DFT results

InY$_7$O$_{12}$ [Pm] was studied in r²SCAN (remark: without LO-TO splitting), where its highest zone-center phonon equals 601 cm-1.
C on O's site in La2Pd2O5 [P42/m] (site 8k at 0.2 0.59 0.24, in the growth that favours it most) was studied in r2SCAN with HSE06 band edges, where its formation energy with Fermi level at valence band top (charge +2) equals 4.98 eV, its formation energy with Fermi level at valence band top (charge +1) equals 6.17 eV, its formation energy with Fermi level at valence band top (charge 0) equals 7.10 eV, its formation energy with Fermi level at valence band top (charge -1) equals 9.12 eV and its formation energy with Fermi level at valence band top (charge -2) equals 12.89 eV.
Y4Ir3Pd [P4/mmm] was studied in r²SCAN, where its electrons per atom (filled shells, Y 4d) equals 2.1, its band centre from the Fermi level (filled shells, Y 4d) equals -2.88 eV, its electrons per atom (filled shells, Ir 5d) equals 8.1, its band centre from the Fermi level (filled shells, Ir 5d) equals -2.61 eV, its electrons per atom (filled shells, Pd 4d) equals 9.3 and its band centre from the Fermi level (filled shells, Pd 4d) equals -3.46 eV.
The (100) facet of In$_2$SeS$_2$ [I4$_1$md] (terminated by a half layer of S, with In beneath, from the bulk band edges) was studied in HSE, where its surface electron affinity equals 3.72 eV.
platinum(110)/osmium diantimonide (110) was studied in r2SCAN+rVV10, where its shortest distance across equals 2.48 Å and its interface dipole equals 1.14 eV.
CoZrGe [Pnma] was studied in r²SCAN, where its mean spins with what they induce (Co) equals 1.13 μB.
Within r²SCAN, ZnNi$_2$Ti$_2$ [Immm] is found to have a states at the Fermi level of 1.02 per eV per atom.
Within r2SCAN+U, FeAc$_2$SbO$_7$ [Imma] is found to have a mean Bader charge (Fe) of 1.95 e, a mean Bader charge (Ac) of 2.28 e, a mean Bader charge (Sb) of 3.01 e and a mean Bader charge (O) of -1.36 e.
Within r2SCAN+rVV10 with HSE06 band edges, a film of platinum monogermanide (101) on SrZn$_2$As$_2$(0001) (remark: this method failed a lab check: a barrier's change between two metals on one substrate) is found to have an electron barrier of 0.621 eV and a hole barrier of 0.467 eV.
C$_7$H$_7$NS$_4$W [P-1] was studied in r2SCAN+rVV10, where its formation energy equals -0.12 eV/atom.
Within QSGW with the vertex, Zn$_7$MgO$_8$ [P3m1] is found to have a band gap by QSGW with the vertex of 4.62 eV.
Pd$_2$RbO$_3$ [R-3m] (at T = 600 K) was studied in r²SCAN, where its frequency below which heat is carried (50%) equals 106 cm-1 and its frequency below which heat is carried (90%) equals 277 cm-1.